Calculated properties

Ba3Y4O9 in R32 / r²SCAN / maximum e_33 over all directions: 0.05 C/m² / piezoelectric coefficient d_33 maximized over crystal orientation: 0.4 pC/N / max. shear d coefficient: 4.8 pC/N / abs(d_h): 0.0 pC/N / longitudinal piezoelectric g constant maximised over direction: 2.1 mV m/N / maximum piezoelectric coupling k² for the thickness mode: 0.0 %
SrAgSeF in P4/nmm / r²SCAN / average Bader volume per Ag atom: 19.4 Å^3 / average Bader volume per Sr atom: 17.5 Å^3 / average Bader volume per Se atom: 29.7 Å^3 / average Bader volume per F atom: 14.1 Å^3